Q: What does r2SCAN meta-GGA give for NaGaSi2O6 (C2/c)?
A: The ε$_∞$ is 2.89, the ionic permittivity is 4.65, the index of refraction is 1.70, the optical anisotropy Δn is 0.009, the reflectivity below the band gap is 0.067 and the optical polarizability is 9.64 Å³ per formula unit.

Q: What does HSE06 hybrid DFT give for rock-salt BaS (Fm$\bar{3}$m)?
A: The ε$_∞$ is 4.29, the index of refraction is 2.07, the optical anisotropy Δn is 0.000, the reflectivity below the band gap is 0.122 and the optical polarizability is 8.15 Å³ per formula unit.
In the lab, BaS (Fm-3m) shows an electronic permittivity of 4.64 (rock-salt) and a refractive index of 2.155 (B1, rock salt, at 589 nm).

Task: estimate the r2SCAN meta-GGA result for InTaO$_4$ (Cmmm) (remark: has imaginary modes).
Answer: ε$_∞$ 4.58, index of refraction 2.14, optical anisotropy Δn 0.308, reflectivity below the band gap 0.132, optical polarizability 9.63 Å³ per formula unit and ω$_{LO}$,max 813 1/cm

Q: What does r2SCAN and r2SCAN+rVV10 give for C$_{12}$H$_6$Li$_2$O$_4$ (P2$_1$/c)?
A: The ε$_∞$ is 3.18, the ionic permittivity is 1.19, the index of refraction is 1.78, the optical anisotropy Δn is 0.459, the reflectivity below the band gap is 0.079 and the optical polarizability is 22.5 Å³ per formula unit.

Q: What does r2SCAN meta-GGA give for K$_2$SrCr$_2$O$_8$ (R$\bar{3}$m) (remark: has imaginary modes)?
A: The ε$_∞$ is 3.05, the index of refraction is 1.75, the optical anisotropy Δn is 0.076, the reflectivity below the band gap is 0.074, the optical polarizability is 18.8 Å³ per formula unit and the ω$_{LO}$,max is 1011 1/cm.

Q: What does r2SCAN meta-GGA give for YMoN$_3$ (P2$_1$/m) (remark: has imaginary modes)?
A: The ε$_∞$ is 7.84, the index of refraction is 2.80, the optical anisotropy Δn is 0.491, the reflectivity below the band gap is 0.224, the optical polarizability is 12.9 Å³ per formula unit and the ω$_{LO}$,max is 937 1/cm.

Q: What does HSE06 hybrid DFT give for La$_2$O$_2$(O$_2$) (C2/m)?
A: The ε$_∞$ is 3.88, the index of refraction is 1.97, the optical anisotropy Δn is 0.103, the reflectivity below the band gap is 0.107 and the optical polarizability is 10.7 Å³ per formula unit.

Task: estimate the HSE06 hybrid DFT result for Rb$_3$InS$_3$ (C2/m).
Answer: ε$_∞$ 3.32, index of refraction 1.82, optical anisotropy Δn 0.126, reflectivity below the band gap 0.085 and optical polarizability 24.2 Å³ per formula unit